TiAc2BaN4 (Cmcm, No. 63) was studied in r2SCAN, where its mean atomic volume equals 20 Å³ per atom. Within r2SCAN, ZnHg2Se2Br2 (C2, No. 5) is found to have a mean atomic volume of 31 Å³ per atom. Within HSEsol, GaZnTiIn (Pmmm, No. 47) is found to have a mean atomic volume of 16 Å³ per atom. Ti3HfC3Si (R3m, No. 160) (-0.5% uniaxial strain parallel to [0001]) was studied in HSE06, where its mean atomic volume equals 12 Å³ per atom. Pt3FeSb8 (P2/m, No. 10) was studied in r2SCAN, where its mean atomic volume equals 23 Å³ per atom. thortveitite-type scandium pyrogermanate (-3% (100) biaxial strain) was studied in PBEsol, where its mean atomic volume equals 12 Å³ per atom. Within r2SCAN, Al2Zn5Au5 (R-3m, No. 166) is found to have a mean atomic volume of 16 Å³ per atom. Within r2SCAN+rVV10, ordered Cs0.4Li0.6I (C2/m, No. 12) is found to have a mean atomic volume of 38 Å³ per atom.